SevenNet-l3i5 (machine-learned potential) run on RbScGaF7 (space group Amm2) finished: conventional cell volume = 280.4 Å³, number of formula units Z = 2
DFT (PBE) run on aluminum finished: volume of the unit cell = 66.04 Å³, number of atoms in the cell = 4, volume per atom = 16.51 Å³
rev-vdW-DF2 run on Al2PAs (space group Pmn21) finished: unit cell volume = 176.9 Å³, number of formula units Z = 2, volume per atom = 22.11 Å³
DFT (PBEsol) run on Li2Ag (space group P6/mmm) finished: volume of the unit cell (3 atoms) = 46.84 Å³
HSE06 hybrid DFT run on yttrium sesquiselenide (space group C2/c) finished: conventional cell volume = 575.6 Å³, number of formula units Z = 4
vdW-DF-cx run on palladium(II) disulfate (space group Cmcm) finished: conventional cell volume (40 atoms) = 560.8 Å³, volume per atom = 14.02 Å³
PET-MAD-S 1.6 (machine-learned potential) run on HfSi5Ge6 (space group P3m1) finished: cell volume V = 269.5 Å³, number of formula units Z = 1, volume per atom = 22.46 Å³
DFT (PBEsol) run on Mo3HfCN3 (space group P4mm) finished: volume of the conventional unit cell (8 atoms) = 82.98 Å³, volume per atom = 10.37 Å³